DFT results

PBEsol+DMFT gives NbNiSi [No. 74] a Sommerfeld coefficient of 5.403 mJ/(mol K²).

PBEsol+DMFT gives TaTiCo2 [No. 123] a Sommerfeld coefficient of 20.668 mJ/(mol K²).

PBEsol+DMFT gives Fe2CoPtB2 [Fmm2] a Sommerfeld coefficient of 80.94 mJ/(mol K²).

PBEsol+DMFT predicts that μ-W6Fe7 has a Sommerfeld coefficient of 89.89 mJ/(mol K²).

PBEsol+DMFT predicts that Ti3Ni [No. 123] has a Sommerfeld coefficient of 12.072 mJ/(mol K²).

PBEsol+DMFT gives NiPtRu6 [No. 129] a Sommerfeld coefficient of 29.064 mJ/(mol K²).

PBEsol+DMFT predicts that In2CuGa3O6 [No. 12] ((001) in-plane biaxial strain of -1.5%) has a Sommerfeld coefficient of 9.12 mJ/(mol K²).

PBEsol+DMFT predicts that Rh2CuIn3 [No. 65] has a Sommerfeld coefficient of 5.940 mJ/(mol K²).

PBEsol+DMFT gives Ni5AuSn6 [R-3] (-1.5% biaxial strain in the (0001) plane) a Sommerfeld coefficient of 15.78 mJ/(mol K²).

PBEsol+DMFT predicts that TiVSn2S8 [No. 164] has a Sommerfeld coefficient of 45.24 mJ/(mol K²).

PBEsol+DMFT predicts that CoNi3Ge2 [P4mm] (on the lattice of PtNi3Ge2) has a Sommerfeld coefficient of 16.302 mJ/(mol K²).

PBEsol+DMFT predicts that NbMoN2 [No. 194] has a Sommerfeld coefficient of 2.524 mJ/(mol K²).

PBEsol+DMFT gives Ta6FeSb2 [No. 189] a Sommerfeld coefficient of 12.834 mJ/(mol K²).

PBEsol+DMFT gives Mo6NiGa [No. 200] a Sommerfeld coefficient of 17.544 mJ/(mol K²).

PBEsol+DMFT predicts that Zr2WTiSi4 [No. 6] has a Sommerfeld coefficient of 10.440 mJ/(mol K²).

PBEsol+DMFT predicts that CrFeIr2 [No. 47] (+3% biaxial strain parallel to (001), zero out-of-plane strain) has a Sommerfeld coefficient of 49.12 mJ/(mol K²).

PBEsol+DMFT predicts that TaCoSi [No. 63] has a Sommerfeld coefficient of 5.358 mJ/(mol K²).

PBEsol+DMFT predicts that VHfS4 [P-6m2] (on the lattice of WHfS4) has a Sommerfeld coefficient of 18.036 mJ/(mol K²).

PBEsol+DMFT gives a slab cut parallel to the (001) plane of Ir6NiGa5 (≈13-Å-thick layer, film plane {110} in the underlying cubic frame, outermost Ga exchanged for Cd) a Sommerfeld coefficient of 31.01 mJ/(mol K²).

PBEsol+DMFT gives TiMo2CN2 [No. 156] a Sommerfeld coefficient of 10.014 mJ/(mol K²).

PBEsol+DMFT predicts that Zr2TiMg3 [No. 123] has a Sommerfeld coefficient of 9.438 mJ/(mol K²).

PBEsol+DMFT gives monoclinic cobalt diantimonide (CoSb2) a Sommerfeld coefficient of 1.548 mJ/(mol K²).

PBEsol+DMFT predicts that TaMo2B2 [No. 127] has a Sommerfeld coefficient of 6.800 mJ/(mol K²).

PBEsol+DMFT predicts that ScWV4 [No. 216] has a Sommerfeld coefficient of 43.296 mJ/(mol K²).

PBEsol+DMFT gives HfNiBi [F-43m] (+1.5% biaxial strain in the (110) plane) a Sommerfeld coefficient of 4.059 mJ/(mol K²).

PBEsol+DMFT gives Heusler TaCo2Al a Sommerfeld coefficient of 19.160 mJ/(mol K²).

PBEsol+DMFT gives Ta2Mn3Si [No. 194] a Sommerfeld coefficient of 50.568 mJ/(mol K²).

In the lab, unstrained NbO (ordered defect NaCl, Pm-3m) shows a Sommerfeld coefficient of 2.48 mJ/(mol K²). PBEsol+DMFT gives niobium(II) oxide (NbO) [No. 221] (shear strain of +2.25% between the [001] and [110] directions) a Sommerfeld coefficient of 2.536 mJ/(mol K²).

PBEsol+DMFT predicts that CuNi3Au3In3 [No. 156] has a Sommerfeld coefficient of 14.75 mJ/(mol K²).

PBEsol+DMFT predicts that the (100) surface of TiNi3Al4 [I4/mmm] (5.8 Å film) has a Sommerfeld coefficient of 23.016 mJ/(mol K²).

PBEsol+DMFT gives ZrVCu2Ge4 [No. 99] a Sommerfeld coefficient of 6.192 mJ/(mol K²).

PBEsol+DMFT gives Cr3S4 [No. 148] (at 8 GPa) a Sommerfeld coefficient of 12.922 mJ/(mol K²).